{"compound": "PrMg8Pt", "space_group": "P4/m", "method": "r²SCAN", "volume [Å³ per atom]": 22.4}